Calculated properties

PBEsol+DMFT predicts that the (001) surface of CoNi<sub>2</sub>Se<sub>4</sub> (space group C2/m) (thickness t = 5.3 Å) has an electronic heat capacity coefficient γ of 20.888 mJ/(mol K²).
DFT (r2SCAN) predicts that Y<sub>6</sub>RhZn<sub>5</sub> (space group Cmmm) has an energy above hull of 0.0 meV/atom, a cohesive energy of 3.61 eV/atom, a states at Fermi level of 0.64 per eV per atom, an unenhanced Sommerfeld coefficient of 18.0 mJ/(mol K²) and a density of 6.04 g/cm³.
r2SCAN, quasi-harmonic to first order, at constant pressure, with the electrons' part, if any gives Nb<sub>3</sub>AlC<sub>2</sub> (space group P6<sub>3</sub>/mmc) a heat capacity at constant pressure at 300 K by r2SCAN of 118.8 J/(mol K).
DFT-PBEsol predicts that MgHfIr<sub>2</sub> (space group Fm-3m) has a lowest optical phonon at the zone centre (negative if imaginary) of 156.4 cm⁻¹, a mean linear thermal expansion coefficient at 300 K of 7.230 10⁻⁶/K, a mean Grüneisen parameter at 300 K of 1.816, a heat capacity at constant pressure at 300 K of 94.44 J/(mol K) and an entropy at 298.15 K of 130.64 J/(mol K).